Calculated properties

formula & symmetry & functional & result \\
\hline
Li3Pd4Sb & Im-3m & r²SCAN+rVV10 & unit-cell volume (Z = 2) 230.2 Å³ \\
Td-WTe2 & - & PBE+D3(BJ) & volume of the conventional unit cell (Z = 4) 295.2 Å³ \\
orthorhombic perovskite BaTiO3 & - & PW91 & conventional cell volume (Z = 2) 133.2 Å³; volume per atom 13.32 Å³ \\
ZnCd3Se4 & P-43m & GGA-PBE & unit cell volume 225.1 Å³; number of formula units Z 1 \\
HfZr2 & Cmcm & PET-OMAD-S (machine-learned potential) & unit cell volume 266.6 Å³; number of formula units Z 4 \\
orthorhombic tridymite (SiO2) & C2221 & PBE+D4 & conventional cell volume (24 atoms) 343.1 Å³ \\
KNdTe2 & R-3m & GGA-PBEsol & cell volume V (hexagonal axes, Z = 3) 433.8 Å³; volume per atom 36.15 Å³ \\
Ba2Cu2SSe2 & C2/m & GGA-PBEsol & cell volume 327.1 Å³; number of formula units Z 2 \\